Computed values

| Formula | Symmetry | System | Functional | Remark | Result |
|---|---|---|---|---|---|
| NbTiMoSe₆ | P3m1 | same cell size and shape as NbTiMoS₆ | rVV10 | - | theoretical bandgap energy 0.00 eV |
| Hf₂GaGe | P2₁/m | - | r2SCAN | - | interband ε2 averaged over 800–2500 nm 20 |
| In₂GaCrBr₆ | R3̄ | - | r²SCAN+U+rVV10 | - | spacing between the uppermost valence band and the next one of like spin 0.21 eV |
| TaSnSe₂ | P6̄m2 | -2.25% uniaxial strain parallel to [11̄00] | HSE06 | - | V/N 23.0 Å3/atom |
| CaPt₃P | P4/nmm | - | r2SCAN | - | a-axis resistivity at room temperature 87 uOhm cm; resistivity parallel to c at room temperature 55 uOhm cm |
| Mg₂Pd₃Au₂ | C2/m | - | r2SCAN | - | N(EF) including spin-orbit coupling 0.35 per eV per atom |
| Tb₃Ga₈(107) surface | Immm | - | r2SCAN | - | vacuum work function 4.12 eV |
| Zn4SeS3 | P-43m | - | r2SCAN | - | wavenumber of the most intense infrared band 278 cm-1; intensity of the strongest infrared line 1471 km/mol; total intensity of the IR-active modes 2017 km/mol; highest polar LO phonon frequency 331 cm-1 |
| CaPd₅Sn | P4/mmm | Mössbauer signal from 119Sn nuclei | r2SCAN | - | Sn Mössbauer shift δ (w.r.t. CaSnO₃ or SnO₂) 1.62 mm/s; electric quadrupole splitting at the tin nucleus 0.45 mm/s; zz component of the Sn electric-field-gradient tensor in its principal axis system -5.38 ×10²¹ V/m²; EFG asymmetry parameter η at the Sn site 0.00 |
| TiSTe | P2/m | 2D sheet, 2 layers thick | LDA | - | cleavage energy Ecl 0.31 J/m^2 |
| Y₃Ge₄Br | Pmmn | - | r²SCAN+rVV10 | the magnetic order is undecided | magnetic moment per atom 0.03 μB/atom |
| ZnGa4As4S | R3m | Ga vacancy, site 3a at 0 0 0.4, in the growth that favours it most | r²SCAN with HSE06 band edges | further charges may be stable | formation energy (EF = Eg/2) 1.31 eV |
| MgCu₂Zn₂ | R3̄m | - | r2SCAN | - | 400–700 nm absorption cross section per volume of a sphere in water in the small-particle limit 15 μm²/μm³; 700–1350 nm absorption cross section per volume of a sphere in water in the small-particle limit 4.1 μm²/μm³ |
| Sc₂CrB₆ | Pbam | - | r2SCAN | - | nearest-neighbour spacing d(B–B) 1.71 Å; shortest Cr–B distance 2.24 Å; shortest Sc–B distance 2.45 Å |
| BiSc₃(BO₃)₄(011̄2) surface | R32 | - | r2SCAN | - | surface energy per unit area 1.10 J/m^2 |
| LaTiPt₂Zn | I4̄m2 | biaxial ε∥ = +1.5%, (100) plane | PBEsol | - | lowest Γ-point phonon frequency excluding acoustic modes (imaginary reported as negative) 76.94 cm-1 |
| Ge2TeSe | R3m | holes | HSE06 + SOC | - | S (900 K, doping 1e+18 cm⁻³) -88 μV/K; S (900 K, doping 1e+19 cm⁻³) 24 μV/K; S (900 K, doping 1e+20 cm⁻³) 162 μV/K; S (900 K, doping 1e+21 cm⁻³) 60 μV/K |
| monoclinic indium orthoniobate | - | ytterbium at the indium position (Yb_In) | r²SCAN with HSE06 band edges | - | number of unpaired electrons in the 0 charge state 1; number of unpaired electrons in the -1 charge state 0.00 |
| MgRhIrIn | F4̄3m | - | r2SCAN | - | interband ε2 at 3 eV 11; interband ε2 at 5 eV 7.4 |
| ordered Si₀.₅Ge₂.₅N₄ | Pm | [001], [010] shear strain component = +5.4% | HSE06 | - | mean NN distance 1.798 Å; shortest Ge–X distance (X in the first shell) 1.813 Å; distance from Ge to its farthest first-shell neighbor 1.864 Å |
| ZrRu4Si2 | Pnma | - | HSE06 | - | theoretical smallest direct band-gap energy Eg,dir 0.06 eV; theoretical energy gap including spin-orbit interaction 0.00 eV |
| Sc₃GeTe₂ | Fddd | - | r2SCAN | - | Fermi-level DOS projected onto Sc 3d orbitals (per eV per Sc atom) 0.75; Fermi-level DOS projected onto Ge 4s orbitals (per eV per Ge atom) 0.004; Fermi-level DOS projected onto Ge 4p orbitals (per eV per Ge atom) 0.058; Fermi-level DOS projected onto Te 5s orbitals (per eV per Te atom) 0.002; Fermi-level DOS projected onto Te 5p orbitals (per eV per Te atom) 0.059 |
| PtB2S4O16 | P-1 | - | r²SCAN+rVV10 | - | energy above the convex hull 6 meV/atom; cohesive energy Ec 4.80 eV per atom; density 3.53 g cm⁻³; formation energy with SOC -1.464 eV per atom |
| Zr₃TaSe₈ | P2/m | - | HSE06 | - | average DOS within approximately ±0.4 eV of the Fermi level 0.231 states/eV per atom |